Calculated properties

Q: What does r²SCAN give for gold diffusing interstitially in SiC in P63mc (4H, q=+1)?
A: The migration energy in the (0 0 1) plane is 0.90 eV and the activation barrier for 3D migration (upper bound) is 1.79 eV.

Q: What does r²SCAN give for silver diffusing interstitially in ZnSe (q=+1)?
A: The 3D migration energy barrier Em is 0.32 eV.